Calculated properties

With HSE06, we obtain for SrBiO2I (space group Cmcm) a theoretical band gap of 3.82 eV.
Calculations on orthorhombic NbPt3 (space group No. 59) with r²SCAN yield a percent change of axes for 1 percent of volume (a) of 0.34, a percent change of axes for 1 percent of volume (b) of 0.33 and a percent change of axes for 1 percent of volume (c) of 0.33.
Calculations on Ru at the Mo position (RuMo) in 2H-MoS2 (space group No. 194) (growth conditions giving the lowest defect formation energy) with r2SCAN+rVV10 with HSE06 band edges yield a formation energy with Fermi level in mid gap of 2.29 eV.
Calculations on orthorhombic SrMgIn2 (space group No. 63) with r²SCAN yield an electrons per atom (filled shells, In 5s) of 1.4, a band centre from the Fermi level (filled shells, In 5s) of -5.47 eV, an electrons per atom (filled shells, In 5p) of 2.8 and a band centre from the Fermi level (filled shells, In 5p) of -2.09 eV.
Calculations on Zr2Cu2Ga (space group Immm) with r²SCAN yield a colour CIELAB (L*) of 79, a colour CIELAB (a*) of -1, a colour CIELAB (b*) of 11 and a colour CIELAB (C*) of 11.
Calculations on rhombohedral CaCuZnAl (space group No. 160) with r²SCAN yield a reflectance (450 nm) of 48 %, a reflectance (550 nm) of 48 %, a reflectance (633 nm) of 62 % and a reflectance (650 nm) of 64 %.
Calculations on orthorhombic Ca2Pt3Al9 (space group No. 63) with r²SCAN yield a net moment of 0.00 μB per atom.
Calculations on monoclinic C8H18Cl3FeN2O6 (space group No. 5) with r2SCAN+U+rVV10 shifted to the HSE06 gap yield a refractive index at long wavelengths of 1.68, an electronic permittivity of 2.83, a refractive index at 589 nm of 1.71, a birefringence at long wavelengths of 0.141, a birefringence at 589 nm of 0.163 and a Abbe number of 27.
Calculations on orthorhombic ScHf3Co2 (space group No. 26) with r²SCAN yield an absorption of a small sphere in water (400 to 700 nm) of 11 μm²/μm³ and an absorption of a small sphere in water (700 to 1350 nm) of 4.9 μm²/μm³.
Calculations on MgSb2Te4 (space group R-3m) with r2SCAN+rVV10 yield a distance to the next valence band of 0.76 eV.
Calculations on cubic Co5FeS8 (space group No. 216) with r2SCAN+U (remark: without LO-TO splitting) yield a top optical phonon of 408 cm⁻¹.
With r2SCAN with HSE06 band edges, we obtain for Cl at the S position (ClS) in orthorhombic RhSbS3 (space group No. 62) (Wyckoff position 4c at (0.17, 0.25, 0.49), growth conditions giving the defect its lowest formation energy) a formation energy with Fermi level at valence band top (charge +1) of 0.05 eV, a formation energy with Fermi level at valence band top (charge 0) of 1.28 eV and a formation energy with Fermi level at valence band top (charge -1) of 2.56 eV.
With LDA, we obtain for hexagonal LaS (space group No. 194) a reflectance at 58.4 nm by TDDFT of 6.5 %, a reflectance at 30.4 nm by TDDFT of 0.95 %, a depth of absorption at 58.4 nm by TDDFT of 9.4 nm and a depth of absorption at 30.4 nm by TDDFT of 42.6 nm.
Calculations on tetragonal Ta5Mo4Co (space group No. 123) with r²SCAN yield a unscreened plasma energy of free electrons of 5.48 eV, a least unscreened plasma energy over polarisations of 4.13 eV, a lowest plasmon of 23.92 eV, a plasmonic quality −ε1/ε2 at 633 nm of 0.03, a sunlight absorbed by an opaque piece of 36 % and a daylight through a 10 nm film of 22 %.
Calculations on a random alloy of LaNi0.25Fe0.75O3 (space group R-3c) with r2SCAN+U (remark: One of its two starts of the spins gave no result, and may have been far lower, so its energies are only upper limits) yield a volume of 12.1 Å³ per atom.
Calculations on MgWO4 (space group P2/c) with r²SCAN yield a band edge's slope at 300 K (valence edge at a fixed lattice) of 0.33 meV/K, a band edge's zero point shift (valence edge at a fixed lattice) of 289 meV and a band edge's shift at 300 K (valence edge at a fixed lattice) of 336 meV.
Calculations on orthorhombic MgZn3TeS2Se (space group No. 38) with optB88-vdW yield a hole mass (harmonic mean over directions) of 0.387 m_e and an energy of mixing from MgZn3S3Se and MgZn3Te3Se in the Amm2 structure of 57.00 meV/atom.
Calculations on mobile electrons in rhombohedral TlScSe2 (space group No. 166) with r2SCAN+SOC (remark: The undoped crystal's own electrons and holes change the coefficient by 10 μV/K or more up to 10¹⁸ per cm³ at 600 K and up to 10¹⁹ at 900 K, and the second set's often at heavier doping and lower temperature too. Those values, of which some even have their sign reversed, hang on the gap, and on giving electrons and holes the same relaxation time. r2SCAN usually makes a gap too narrow. HSE06 gives these bands a gap of 0.88 eV) yield a Seebeck coefficient at 300 K (doping 1e+18 per cm³) of -676 μV/K, a Seebeck coefficient at 300 K (doping 1e+19 per cm³) of -478 μV/K, a Seebeck coefficient at 300 K (doping 1e+20 per cm³) of -282 μV/K and a Seebeck coefficient at 300 K (doping 1e+21 per cm³) of -102 μV/K.
Calculations on trigonal TlAgThBr6 (space group No. 163) with r2SCAN+rVV10 yield a nearest neighbours (Th–Br) of 2.85 Å, a nearest neighbours (Ag–Br) of 2.87 Å and a nearest neighbours (Tl–Br) of 3.24 Å.
With r²SCAN, we obtain for tetragonal Pt5TlSi (space group No. 123) a rms displacement at 298 K (Pt, c) of 0.077 Å, a rms displacement at 298 K (Pt, perpendicular to c) of 0.083 Å, a rms displacement at 298 K (Tl, c) of 0.085 Å, a rms displacement at 298 K (Tl, perpendicular to c) of 0.087 Å, a rms displacement at 298 K (Si, c) of 0.077 Å and a rms displacement at 298 K (Si, perpendicular to c) of 0.074 Å.
Calculations on trigonal Y2CClF (space group No. 150) with r2SCAN+rVV10 yield a theoretical least direct gap of 1.42 eV.
With r²SCAN, we obtain for monoclinic CdZn3S3Te (space group No. 8) (ε_[100] = +1.5%, uniaxial) a lowest optical phonon at the zone centre (negative if imaginary) of 32.23 cm⁻¹.
With r²SCAN, we obtain for triclinic NiSi3P2 (space group No. 1) an elastic constant (C45) of -9.3 GPa, an elastic constant (C46) of -19.2 GPa and an elastic constant (C56) of 3.5 GPa.
With HSEsol, we obtain for triclinic Cs4Sc4NbP7S28 (space group No. 1) a theoretical band gap with spin-orbit coupling of 2.80 eV, a density of 2.74 g/cm³ and an energy above competing phases of 19 meV/atom.
Calculations on trigonal Na4WSe4S (space group No. 143) with r²SCAN yield a density of 3.90 g/cm³, an energy above competing phases of 91 meV/atom, a cohesive energy of 3.45 eV/atom and a states at Fermi level of 0.29 per eV per atom.
With r2SCAN+rVV10, we obtain for rhombohedral PtSe2 (space group No. 166) (calculated at 600 K) a median speed (heat carriers along the best direction) of 2.1 km/s and a median lifetime (heat carriers along the best direction) of 16 ps.
With r²SCAN, we obtain for Mg5ZnO6 (space group P-3m1) a lowest optical phonon at the zone centre (negative if imaginary) of 101.6 cm⁻¹, a mean lattice thermal conductivity at 300 K of 15.39 W/(m K), a lattice thermal conductivity across the c axis at 300 K of 18.57 W/(m K), a lattice thermal conductivity along the c axis at 300 K of 9.049 W/(m K) and a mean lattice thermal conductivity at 300 K with a single isotope of each element of 16.30 W/(m K).
Calculations on melilite-type Sr2ZnSi2O7 with r²SCAN yield an electron density of states mass of 0.45 m_e, an effective density of conduction states at 300 K of 7.6e+18 per cm³, a distance to the next conduction band of 1.86 eV, a hole mass of 2.8 m_e, a hole density of states mass of 2.8 m_e and an effective density of valence states at 300 K of 1.2e+20 per cm³.
With HSE06+SOC, we obtain for electrons in Bi(CO3)F (space group P-62m) a Seebeck coefficient at 300 K (doping 1e+18 per cm³) of -551 μV/K, a Seebeck coefficient at 300 K (doping 1e+19 per cm³) of -354 μV/K, a Seebeck coefficient at 300 K (doping 1e+20 per cm³) of -166 μV/K and a Seebeck coefficient at 300 K (doping 1e+21 per cm³) of -55 μV/K.
Calculations on SrAg2Au3 (space group Cmcm) with r²SCAN yield a plasma frequency of 4.17 eV, a rms Fermi velocity of 6.77 ×10⁵ m/s, a resistivity times mean free path of 20.6 ×10⁻¹⁶ Ω m², a lowest plasma frequency of 3.40 eV, a highest plasma frequency of 4.89 eV and a resistivity times mean free path along best axis of 16.2 ×10⁻¹⁶ Ω m².
Calculations on tetragonal La2CoZnN (space group No. 123) with r²SCAN yield a colour CIELAB (L*) of 79, a colour CIELAB (a*) of -1, a colour CIELAB (b*) of 2 and a colour CIELAB (C*) of 2.
With r2SCAN+rVV10, we obtain for I-42d AgAlSe2(103) on I-42d AgGaSe2(103), fit 4 (remark: not checked against measurements) a valence offset (film less substrate) of -0.25 eV and a conduction offset (film less substrate) of 0.71 eV.